DFT results

Compound; Symmetry; Theory; Remark; Magnetic moment [μB/formula unit]
Pr3GaC; Pm-3m; DFT (PBE); another spin order may be lower; 6.17
niobium oxide trifluoride; Imm2; r2SCAN+rVV10; -; 0.00